First-principles data

trigonal La₂Au₄GeBi (No. 164) | DFT (r2SCAN) | Bader volume averaged over La sites 21.6 Å3 | Bader volume averaged over Au sites 24.7 Å3 | Bader volume averaged over Ge sites 23.0 Å3 | Bader volume averaged over Bi sites 28.2 Å3
KIn2Sn2Cl7 (Imm2) | r²SCAN+rVV10 | Bader volume averaged over K sites 23.9 Å3 | Bader volume averaged over In sites 30.8 Å3 | Bader volume averaged over Sn sites 22.4 Å3 | Bader volume averaged over Cl sites 34.2 Å3
BaSr3O4 (Pm-3m) | DFT (r2SCAN) | Bader volume averaged over Ba sites 23.0 Å3 | Bader volume averaged over Sr sites 17.7 Å3 | Bader volume averaged over O sites 17.6 Å3
La2ZnAl2 (C2/m) | DFT (r2SCAN) | Bader volume averaged over La sites 26.2 Å3 | Bader volume averaged over Zn sites 24.3 Å3 | Bader volume averaged over Al sites 25.6 Å3
tetragonal Y₄ScZn₅ (No. 123) | DFT (r2SCAN) | Bader volume averaged over Y sites 17.5 Å3 | Bader volume averaged over Sc sites 12.8 Å3 | Bader volume averaged over Zn sites 27.0 Å3
monoclinic C₈H₄Cu₃IN₈ (No. 12) | r²SCAN+rVV10 | Bader volume averaged over Cu sites 15.3 Å3 | Bader volume averaged over C sites 9.6 Å3 | Bader volume averaged over N sites 11.7 Å3 | Bader volume averaged over H sites 5.4 Å3 | Bader volume averaged over I sites 35.0 Å3
cubic TiFeRuRh (No. 216) | DFT (r2SCAN) | Bader volume averaged over Ti sites 8.9 Å3 | Bader volume averaged over Fe sites 10.9 Å3 | Bader volume averaged over Ru sites 17.9 Å3 | Bader volume averaged over Rh sites 17.9 Å3
monoclinic RbAu(SeO₄)₂ (No. 12) | DFT (r2SCAN) | Bader volume averaged over Rb sites 26.6 Å3 | Bader volume averaged over Au sites 17.9 Å3 | Bader volume averaged over Se sites 8.2 Å3 | Bader volume averaged over O sites 15.9 Å3
rhombohedral B₆P (No. 166) | DFT (r2SCAN) | Bader volume averaged over B sites 7.2 Å3 | Bader volume averaged over P sites 17.9 Å3
monoclinic Sc₅Se₂ (No. 15) | DFT (r2SCAN) | Bader volume averaged over Sc sites 18.8 Å3 | Bader volume averaged over Se sites 30.1 Å3
orthorhombic CoSn₂F₁₁ (No. 72) | r²SCAN+U | Bader volume averaged over Co sites 8.0 Å3 | Bader volume averaged over Sn sites 9.4 Å3 | Bader volume averaged over F sites 14.1 Å3
monoclinic Mg₈RuAg₂ (No. 12) | DFT (r2SCAN) | Bader volume averaged over Mg sites 7.8 Å3 | Bader volume averaged over Ru sites 62.0 Å3 | Bader volume averaged over Ag sites 44.3 Å3
tetragonal BaRu₂P₂ (No. 139) | DFT (r2SCAN) | Bader volume averaged over Ba sites 25.9 Å3 | Bader volume averaged over Ru sites 17.1 Å3 | Bader volume averaged over P sites 19.8 Å3
orthorhombic Mg₆Pd₅Sn (No. 71) | DFT (r2SCAN) | Bader volume averaged over Mg sites 5.7 Å3 | Bader volume averaged over Pd sites 27.3 Å3 | Bader volume averaged over Sn sites 29.7 Å3
KBeCl3 (C2/m) | r²SCAN+rVV10 | Bader volume averaged over K sites 21.3 Å3 | Bader volume averaged over Be sites 1.8 Å3 | Bader volume averaged over Cl sites 31.3 Å3
orthorhombic Ca₂Pd₄Zn₅ (No. 69) | DFT (r2SCAN) | Bader volume averaged over Ca sites 14.3 Å3 | Bader volume averaged over Pd sites 22.4 Å3 | Bader volume averaged over Zn sites 16.6 Å3
Ti5Rh4Ir (P4/mmm) | DFT (r2SCAN) | Bader volume averaged over Ti sites 9.5 Å3 | Bader volume averaged over Rh sites 19.8 Å3 | Bader volume averaged over Ir sites 21.0 Å3
monoclinic NbTe₃ (No. 11) | r²SCAN+rVV10 | Bader volume averaged over Nb sites 15.4 Å3 | Bader volume averaged over Te sites 31.3 Å3
monoclinic CsSbCl₆ (No. 15) | r²SCAN+rVV10 | Bader volume averaged over Cs sites 36.4 Å3 | Bader volume averaged over Sb sites 12.2 Å3 | Bader volume averaged over Cl sites 30.5 Å3
tetragonal LiCuTe (No. 129) | DFT (r2SCAN) | Bader volume averaged over Li sites 3.9 Å3 | Bader volume averaged over Cu sites 14.9 Å3 | Bader volume averaged over Te sites 38.5 Å3
triclinic CaCrP₂O₇ (No. 2) | r²SCAN+U | Bader volume averaged over Ca sites 12.1 Å3 | Bader volume averaged over Cr sites 11.6 Å3 | Bader volume averaged over P sites 2.8 Å3 | Bader volume averaged over O sites 14.5 Å3
tetragonal TmNi₂B₂C (No. 139) | DFT (r2SCAN) | Bader volume averaged over Tm sites 13.1 Å3 | Bader volume averaged over Ni sites 11.7 Å3 | Bader volume averaged over B sites 6.4 Å3 | Bader volume averaged over C sites 13.7 Å3
Nb3V2Ge3 (P63/mcm) | DFT (r2SCAN) | Bader volume averaged over Nb sites 15.9 Å3 | Bader volume averaged over V sites 10.8 Å3 | Bader volume averaged over Ge sites 18.1 Å3
orthorhombic Tl₂CrO₄ (No. 62) | DFT (r2SCAN) | Bader volume averaged over Tl sites 27.6 Å3 | Bader volume averaged over Cr sites 7.1 Å3 | Bader volume averaged over O sites 15.9 Å3